DFT results

Calculations on Sr2AuO2I (R-3m) with PBEsol+D3(BJ) (remark: doubtful) yield a harmonic mean of the directional hole effective masses of 6.178 mₑ.

Calculations on BaV2P2 (barium vanadium phosphide) (I4/mmm) with r²SCAN with spin–orbit coupling yield a V orbital moment for magnetization along [1 −1 0] of -0.017 Bohr magnetons and a V orbital moment for magnetization along the c axis of -0.009 Bohr magnetons.

Calculations on SiGe (Imm2) (at 0.5 GPa) with SCAN yield a calculated energy gap of 0.2 eV. When Si0.5Ge0.5 (alloy, amorphous) is measured, the optical gap is 1.45 eV (film, hydrogenated a-Si,Ge:H, about 50 at.% Ge, glow discharge, Tauc plot).

Calculations on the Ti-Cr-Ir compound Ti2CrIr (P4/mmm) with r2SCAN meta-GGA yield an intraband plasma frequency of 4.24 eV, an RMS Fermi velocity of 4.54 ×10⁵ m/s, a ρλ of 13.4 ×10⁻¹⁶ Ω m², a lowest plasma frequency ωp of 4.20 eV, a largest principal value of ωp of 4.32 eV and a ρ × λ (best axis) of 11.9 ×10⁻¹⁶ Ω m².

Calculations on the V-Ir compound VIr3 (Pm-3m) (+3% uniaxial strain along [001]) with optB88-vdW yield a minimum optical phonon frequency ω_min at the Γ point (imaginary modes negative) of 87.92 cm^-1.

Calculations on antiperovskite Sr3BiN with r²SCAN+rVV10 yield a mean force-constant self-term for Sr of 74 N/m, a mean force-constant self-term for Bi of 55 N/m and a mean force-constant self-term for N of 91 N/m.

Calculations on CdGaAsS (R3m) with WC (remark: doubtful: it includes the strain energy of another functional's geometry) yield a formation enthalpy of -0.5 eV per atom.

With r2SCAN meta-GGA, we obtain for the Ag-Au-In compound Ag15AuIn4 (P4/mmm) a mean atomic volume of 18 Å^3/atom.